crystal, space group, system, theory, remark, result
a-ZrO2-Nb2O5-HfO2 (molar ratio 70.5:13.6:15.9), -, -, r2SCAN+rVV10, a learned potential made the glass, vibrational entropy at 300 K 2.26 k_B per atom; zero-point energy 69.6 meV/atom
La6Sb4O12Te3, Fd-3m, -, r2SCAN meta-GGA, -, isochoric heat capacity (50 K) 160 J/(mol K); isochoric heat capacity (100 K) 310 J/(mol K); isochoric heat capacity (200 K) 470 J/(mol K); isochoric heat capacity (298 K) 538 J/(mol K); isochoric heat capacity (600 K) 600 J/(mol K); isochoric heat capacity (1000 K) 615 J/(mol K)
Zn9Ir2Ca, I41/amd, -, r2SCAN meta-GGA, -, energy above hull 27 meV/atom; cohesive energy 2.75 eV/atom; states at Fermi level 0.36 per eV per atom; unenhanced Sommerfeld coefficient 10.1 mJ/(mol K²); density 8.92 g/cm³; formation energy with spin-orbit coupling -0.283 eV/atom
Zn7Pd2Sc3, R-3m, -, r2SCAN meta-GGA, -, energy above hull 54 meV/atom; cohesive energy 3.01 eV/atom; states at Fermi level 0.63 per eV per atom; unenhanced Sommerfeld coefficient 17.6 mJ/(mol K²); density 6.85 g/cm³
ScMgNO, P4/mmm, -, DFT (PBEsol), -, lowest optical phonon at the zone centre (negative if imaginary) 248.6 cm⁻¹; mean linear thermal expansion coefficient at 300 K 9.334 10⁻⁶/K; thermal expansion coefficient across the c axis at 300 K 10.07 10⁻⁶/K; thermal expansion coefficient along the c axis at 300 K 7.867 10⁻⁶/K; mean Grüneisen parameter at 300 K 1.720; heat capacity at constant pressure at 300 K 77.36 J/(mol K)
AlPtBiO6, P-31c, -, r2SCAN meta-GGA, -, energy above hull 75 meV/atom; cohesive energy 4.65 eV/atom; states at Fermi level 0.06 per eV per atom; unenhanced Sommerfeld coefficient 1.35 mJ/(mol K²); density 8.77 g/cm³; formation energy with spin-orbit coupling -1.429 eV/atom
Ru2Y3Ge4, C2/m, -, r2SCAN meta-GGA, -, energy above hull 3 meV/atom; cohesive energy 5.32 eV/atom; states at Fermi level 0.46 per eV per atom; unenhanced Sommerfeld coefficient 9.72 mJ/(mol K²); density 7.09 g/cm³
Ni3Co3Ru, R3m, -, PBEsol+DMFT, -, electronic heat capacity coefficient γ 93.87 mJ/(mol K²)
AuAgTiZr, P4mm, -, r2SCAN meta-GGA, -, energy above hull 45 meV/atom; cohesive energy 4.47 eV/atom; states at Fermi level 0.57 per eV per atom; unenhanced Sommerfeld coefficient 5.40 mJ/(mol K²); density 9.94 g/cm³; formation energy with spin-orbit coupling -0.318 eV/atom
Ti2TaNb, P4/mmm, -, r2SCAN meta-GGA, -, energy above hull 98 meV/atom; cohesive energy 5.84 eV/atom; states at Fermi level 1.18 per eV per atom; unenhanced Sommerfeld coefficient 11.16 mJ/(mol K²); density 8.67 g/cm³; formation energy with spin-orbit coupling 0.089 eV/atom
Sc2Ni3Al9, C2/c, -, r2SCAN meta-GGA, -, energy above hull 0.0 meV/atom; cohesive energy 4.47 eV/atom; states at Fermi level 0.41 per eV per atom; unenhanced Sommerfeld coefficient 13.6 mJ/(mol K²); density 4.07 g/cm³
W3Nb, Pm-3n, -, PBEsol+DMFT, -, electronic heat capacity coefficient γ 7.804 mJ/(mol K²)
TiTaS4, C2/m, -, r2SCAN+rVV10, -, energy above hull 1 meV/atom; cohesive energy 5.63 eV/atom; states at Fermi level 0.37 per eV per atom; unenhanced Sommerfeld coefficient 5.28 mJ/(mol K²); density 5.10 g/cm³; formation energy with spin-orbit coupling -1.365 eV/atom
Ir7CoZn4, C2, -, PBEsol+DMFT, -, electronic heat capacity coefficient γ 49.10 mJ/(mol K²)
Al7Co, P2/m, with the lattice vectors of AgAl7, PBEsol+DMFT, -, electronic heat capacity coefficient γ 12.024 mJ/(mol K²)
NiAg9Ta2, P4/mmm, -, PBEsol+DMFT, -, electronic heat capacity coefficient γ 51.00 mJ/(mol K²)
GaIn2Ag8, C2/m, -, r2SCAN meta-GGA, -, energy above hull 29 meV/atom; cohesive energy 2.80 eV/atom; states at Fermi level 0.28 per eV per atom; unenhanced Sommerfeld coefficient 7.4 mJ/(mol K²); density 9.73 g/cm³
MgHf3N, Cmcm, -, "r2SCAN, harmonic", -, ratio of the lowest phonon gap's upper edge to its lower (1 if there is no gap) by r2SCAN 1.06; zero-point energy by r2SCAN 41.3 meV per atom; vibrational entropy at 298 K by r2SCAN 151.5 J/(mol K)
Sn2CaSr2, C2/m, -, r2SCAN meta-GGA, -, energy above hull 91 meV/atom; cohesive energy 3.15 eV/atom; states at Fermi level 0.22 per eV per atom; unenhanced Sommerfeld coefficient 2.60 mJ/(mol K²); density 4.21 g/cm³; formation energy with spin-orbit coupling -0.714 eV/atom
Ca3RhIn3Ge2, P-62m, "(10-10) surface, 6.3 Å film", PBEsol+DMFT, -, electronic heat capacity coefficient γ 15.588 mJ/(mol K²)
Sc4FeRu3, Im-3m, -, PBEsol+DMFT, -, electronic heat capacity coefficient γ 60.416 mJ/(mol K²)
Mo2Cu3O9, Pnma, -, "harmonic phonons (r2SCAN+U, with PBEsol+U's Born charges)", -, "vibrational entropy at 298 K by r2SCAN+U 316 J/(mol K); harmonic heat capacity at 298 K by r2SCAN+U 265 J/(mol K); lowest phonon among the waves that double the cell (negative if imaginary) by r2SCAN+U 22 cm⁻¹; ratio of the lowest phonon gap's upper edge to its lower (1 if there is no gap) by r2SCAN+U 1.16; highest phonon at Γ without the LO shift by r2SCAN+U 1008 cm⁻¹; most imaginary phonon (negative, or 0 if there is none) by r2SCAN+U 0 cm⁻¹"
Mg2RhZn, Cmcm, -, r2SCAN meta-GGA, -, energy above hull 0.0 meV/atom; cohesive energy 3.01 eV/atom; states at Fermi level 0.33 per eV per atom; unenhanced Sommerfeld coefficient 3.16 mJ/(mol K²); density 5.44 g/cm³
Co2Rh, Fd-3m, -, PBEsol+DMFT, -, electronic heat capacity coefficient γ 31.77 mJ/(mol K²)